With r2SCAN+U, we obtain for Ba4SrU3O12 [C2] a magnetic moment of 0.20 μB per atom.

With r2SCAN+rVV10 with HSE06 band edges, we obtain for v_As in ordered AlSb0.75As0.25 [P-43m, cubic] (in the growth that favours it most) (remark: further charges may be stable) a charge-state +3 formation energy (E_F at the VB maximum) of 2.53 eV, a charge-state +2 formation energy (E_F at the VB maximum) of 2.71 eV, a charge-state +1 formation energy (E_F at the VB maximum) of 2.55 eV, a charge-state 0 formation energy (E_F at the VB maximum) of 3.30 eV, a charge-state -1 formation energy (E_F at the VB maximum) of 3.93 eV and a charge-state -2 formation energy (E_F at the VB maximum) of 5.44 eV.

Calculations on Sr3MgGa2 [P4/mmm, tetragonal] with r2SCAN meta-GGA yield a shear modulus of 19.0 GPa, a Young's modulus of elasticity of 46.4 GPa, a Poisson coefficient of 0.22, a density of 3.75 g/cm3, a bulk modulus (K) of 28.0 GPa and a universal anisotropy index (5G_V/G_R + K_V/K_R − 6) of 1.2.

Calculations on CrO3 [Ama2] with GW (G0W0 from r2SCAN) yield a calculated smallest valence-to-conduction band separation at the same k-point of 4.08 eV, a quasiparticle weight at the valence band maximum of 0.69 and a quasiparticle weight at the conduction band minimum of 0.72. Measurements on it find an optical gap of 2.0 eV (crystalline).

Calculations on Sr migration by the vacancy mechanism in SrMoO3 [C2/m] (charge: 2, path: the easiest that leads in all three directions) with r2SCAN+U on a learned potential's paths yield an E_m (3D) of 3.48 eV.

With r2SCAN meta-GGA, we obtain for FrBrCl [C2/m, monoclinic] an E_form of -1.56 eV per atom.

Calculations on SrCa2AgN [P4/mmm] with r2SCAN+rVV10 yield an ε_2^inter(0.5 eV) of 29, an ε_2^inter(0.75 eV) of 7.7, an ε_2^inter(1 eV) of 3.9, an ε_2^inter(1.25 eV) of 2.4, an ε_2^inter(1.5 eV) of 2.3 and an ε_2^inter(2 eV) of 3.3.

With DFT (PBEsol), we obtain for KNaLiAs [R3m, rhombohedral] (remark: without LO-TO splitting) a highest-frequency Γ mode without LO–TO splitting of 322 cm-1.